Formula & Symmetry & Theory & Lowest optical phonon at the zone centre (negative if imaginary) [cm⁻¹] \\
\hline
KNaPH & P3m1 & vdW-DF2 & 78.56 \\